Q: What does r²SCAN with HSE06 band edges give for a Li-for-Mg substitution in Mg2Ge3O8 (C2/m, monoclinic) (remark: further charges may be stable)?
A: The zero phonon line (electron capture at charge 0) is 3.65 eV, the relaxation energy (electron capture at charge 0) is 1.26 eV, the mean phonon energy (electron capture at charge 0) is 68 meV, the lower bound on the Huang Rhys factor (electron capture at charge 0) is 18.6, the classical barrier to nonradiative capture (electron capture at charge 0) is 1.13 eV and the emission peak if radiative (electron capture at charge 0) is 2.39 eV.

Q: What does r²SCAN with HSE06 band edges give for a F-for-Se substitution in GaPSeS3 (P1, triclinic)?
A: The zero phonon line (electron capture at charge 0) is 1.68 eV, the relaxation energy (electron capture at charge 0) is 0.91 eV, the mean phonon energy (electron capture at charge 0) is 37 meV, the lower bound on the Huang Rhys factor (electron capture at charge 0) is 25.0, the classical barrier to nonradiative capture (electron capture at charge 0) is 0.16 eV and the emission peak if radiative (electron capture at charge 0) is 0.77 eV.

Task: estimate the r²SCAN+rVV10 with HSE06 band edges result for a H vacancy in Na2CaP2S6·8H2O (C2/c, monoclinic) (Wyckoff position 8f (0.14, 0.5, 0.8)).
Answer: zero phonon line (electron capture at charge +1) 2.65 eV and classical barrier to nonradiative capture (electron capture at charge +1) 0.04 eV

Q: What does r²SCAN with HSE06 band edges give for the Li self-interstitial in Li4SeO5 (C2/c, monoclinic) (remark: further charges may be stable)?
A: The zero phonon line (hole capture at charge 0) is 3.60 eV, the relaxation energy (hole capture at charge 0) is 1.96 eV, the mean phonon energy (hole capture at charge 0) is 65 meV, the lower bound on the Huang Rhys factor (hole capture at charge 0) is 30.2, the classical barrier to nonradiative capture (hole capture at charge 0) is 0.34 eV and the emission peak if radiative (hole capture at charge 0) is 1.64 eV.